Computed values

When Mg2PbF6 (P-31m) is calculated with r²SCAN, the cell volume V is 124.5 Å³ and the number of atoms in the cell is 9.
When AlScY2O6 (#187) is calculated with r²SCAN, the volume of the unit cell (10 atoms) is 126.6 Å³ and the volume per atom is 12.66 Å³.
We ran r²SCAN on SrHCl (P4/nmm) and found that its volume of the conventional unit cell (Z = 2) is 117.5 Å³.
We ran HSEsol on chromium(III) oxide (#167) and found that its conventional cell volume (hexagonal axes) is 281.1 Å³, its number of formula units Z is 6 and its volume per atom is 9.370 Å³.
When BaMn2GeAs (P4/mmm) is calculated with GGA-PBE, the cell volume is 218.8 Å³, the number of formula units Z is 2 and the volume per atom is 21.88 Å³.
When vanadium monoxide (#194) is calculated with HSE06+D3, the conventional cell volume is 37.72 Å³ and the number of atoms in the cell is 4.
We ran r²SCAN on ZnCs2Cl5 (#123) and found that its unit cell volume is 259.1 Å³ and its number of atoms in the cell is 8.
We ran r2SCAN+rVV10 on Ga2NiCu3Au2 (#38) and found that its cell volume is 216.7 Å³ and its number of formula units Z is 2.